MgCdSn2P4 (space group I-4); HSE06; unit cell volume 403.0 Å³; number of atoms in the cell 16